Computed values

- orthorhombic perovskite calcium titanate (CaTiO3): PBEsol, harmonic, at constant volume harmonic heat capacity at 298 K by PBEsol 98.5 J/(mol K) [experiment: heat capacity = 97.6 J/(mol K) (298 K)]
- La3Pd2Zn9 (space group Immm): r2SCAN meta-GGA energy above hull 30 meV/atom, cohesive energy 2.85 eV/atom, states at Fermi level 0.46 per eV per atom, unenhanced Sommerfeld coefficient 15.0 mJ/(mol K²), density 7.57 g/cm³
- Ca2LaInSe4 (space group P2/m): r²SCAN+rVV10 vibrational entropy (50 K) 48.0 J/(mol K), vibrational entropy (100 K) 132.8 J/(mol K), vibrational entropy (200 K) 252.8 J/(mol K), vibrational entropy (298 K) 328.8 J/(mol K), vibrational entropy (600 K) 465.6 J/(mol K), vibrational entropy (1000 K) 567.2 J/(mol K)
- SrCuBS4 (space group I-4): harmonic phonons in HSE06 (with r²SCAN's Born charges) vibrational entropy at 298 K by HSE06 182.0 J/(mol K), harmonic heat capacity at 298 K by HSE06 148.4 J/(mol K), ratio of the lowest phonon gap's upper edge to its lower (1 if there is no gap) by HSE06 1.06, highest phonon at Γ without the LO shift by HSE06 606 cm⁻¹, most imaginary phonon (negative, or 0 if there is none) by HSE06 0 cm⁻¹, lowest optical phonon at Γ (negative if imaginary) by HSE06 97 cm⁻¹
- TaRuCo (space group P6_3/mmc): PBEsol+DMFT electronic heat capacity coefficient γ 5.889 mJ/(mol K²)
- BaSrZnP2 (space group Cmc2_1): r²SCAN+rVV10 vibrational entropy (50 K) 22.5 J/(mol K), vibrational entropy (100 K) 65.5 J/(mol K), vibrational entropy (200 K) 133.0 J/(mol K), vibrational entropy (298 K) 179.0 J/(mol K), vibrational entropy (600 K) 263.5 J/(mol K), vibrational entropy (1000 K) 326.5 J/(mol K)
- HfZrTiAl (space group I-4m2): r2SCAN meta-GGA energy above hull 72 meV/atom, cohesive energy 5.31 eV/atom, states at Fermi level 1.15 per eV per atom, unenhanced Sommerfeld coefficient 10.84 mJ/(mol K²), density 7.35 g/cm³, formation energy with spin-orbit coupling -0.230 eV/atom
- TaMo8 (space group I4/mmm): r2SCAN meta-GGA energy above hull 3 meV/atom, cohesive energy 5.95 eV/atom, states at Fermi level 0.44 per eV per atom, unenhanced Sommerfeld coefficient 9.45 mJ/(mol K²), density 11.02 g/cm³, formation energy with spin-orbit coupling -0.063 eV/atom
- TeS2O8 (space group C2): a learned potential, harmonic, on a structure that the potential relaxed and DFT didn't ratio of the lowest phonon gap's upper edge to its lower (1 if there is no gap) by a learned potential 1.02, zero-point energy by a learned potential 94.7 meV per atom, vibrational entropy at 298 K by a learned potential 202 J/(mol K)
- BiMg2O4 (space group Fd-3m): r2SCAN meta-GGA vibrational entropy (50 K) 9.8 J/(mol K), vibrational entropy (100 K) 32.2 J/(mol K), vibrational entropy (200 K) 87.5 J/(mol K), vibrational entropy (298 K) 137.9 J/(mol K), vibrational entropy (600 K) 245.7 J/(mol K), vibrational entropy (1000 K) 331.8 J/(mol K)
- Sc2Pt2Sn (space group C2/c): r2SCAN meta-GGA energy above hull 113 meV/atom, cohesive energy 5.61 eV/atom, states at Fermi level 0.49 per eV per atom, unenhanced Sommerfeld coefficient 5.70 mJ/(mol K²), density 10.34 g/cm³, formation energy with spin-orbit coupling -1.061 eV/atom
- Co5SbO8 (space group C2/c): r²SCAN+U vibrational entropy (50 K) 11 J/(mol K), vibrational entropy (100 K) 56 J/(mol K), vibrational entropy (200 K) 164 J/(mol K), vibrational entropy (298 K) 260 J/(mol K), vibrational entropy (600 K) 472 J/(mol K), vibrational entropy (1000 K) 643 J/(mol K)
- MgRh2Ga (space group Fm-3m): PBEsol+DMFT electronic heat capacity coefficient γ 3.012 mJ/(mol K²)
- CoNi2Pt (space group Cm): r2SCAN meta-GGA energy above hull 54 meV/atom, cohesive energy 4.98 eV/atom, states at Fermi level 0.99 per eV per atom, unenhanced Sommerfeld coefficient 9.32 mJ/(mol K²), density 12.84 g/cm³, formation energy with spin-orbit coupling -0.049 eV/atom
- Ca2RhSn2 (space group C2/m): r2SCAN meta-GGA energy above hull 11 meV/atom, cohesive energy 3.96 eV/atom, states at Fermi level 0.59 per eV per atom, unenhanced Sommerfeld coefficient 6.95 mJ/(mol K²), density 5.48 g/cm³, formation energy with spin-orbit coupling -0.739 eV/atom
- SrMn2F6 (space group C2/m): r²SCAN+U isochoric heat capacity (50 K) 49.5 J/(mol K), isochoric heat capacity (100 K) 110.7 J/(mol K), isochoric heat capacity (200 K) 175.5 J/(mol K), isochoric heat capacity (298 K) 198.9 J/(mol K), isochoric heat capacity (600 K) 217.8 J/(mol K), isochoric heat capacity (1000 K) 222.3 J/(mol K)